DFT results

Calculations on YScRh₂Ga₄ [Amm2, orthorhombic] with DFT (r2SCAN) yield a L* value of 76, a CIELAB a* of 6, a CIE 1976 b* coordinate of 3 and a C* of 6.